Computed values

r2SCAN predicts that CoCuLaY (#38) (remark: metallic, and in good metals electrons carry most of the heat) has a Pugh's ductility index (B/G) of 2.61, a longitudinal sound velocity vL of 3.56 km/s, a sound velocity vT (shear mode) of 1.79 km/s, a Debye-averaged speed of sound of 2.01 km/s, a Debye temperature (ΘD) of 212 K and a minimum lattice thermal conductivity κ_min of 0.50 W/m-K.